DFT results

IrLaSiO in P4/nmm, No. 129 was studied in MACE-MPA-0 (machine-learned potential), where its cell volume V equals 135.1 Å³ and its number of atoms in the cell equals 8.
Within rigid-ion Morse (force field), SiO2 in I4_1/amd, No. 141 (remark: doubtful: it relaxed to a cell whose proportions differ from the given one's by over 8%) is found to have a cell volume V (12 atoms) of 107.6 Å³.
Within DFT-r2SCAN, Nb2N3 in P-3m1, No. 164 is found to have a cell volume V of 52.26 Å³ and a number of formula units Z of 1.
Within PET-MAD-S 1.6+D3(BJ) (machine-learned potential), PS3F in Pc is found to have a cell volume V (Z = 2) of 228.9 Å³ and a volume per atom of 22.89 Å³.
Si4GeSn3 in Pm, No. 6 was studied in DFT-PBE, where its cell volume V equals 210.0 Å³ and its number of atoms in the cell equals 8.
Within PET-OMat-S (machine-learned potential), In2AsAl2N5 in R3m is found to have a cell volume V (hexagonal axes) of 404.4 Å³, a number of atoms in the cell of 30 and a volume per atom of 13.48 Å³.
KSbO2 in C2/c, No. 15 was studied in MACE-MPA-0+D3(BJ) (machine-learned potential) (remark: doubtful: it relaxed to a cell whose proportions differ from the given one's by over 8%), where its cell volume V (Z = 4) equals 292.4 Å³.
Within DFT-r2SCAN, NbRuCu in I4mm is found to have a cell volume V of 87.33 Å³, a number of formula units Z of 2 and a volume per atom of 14.56 Å³.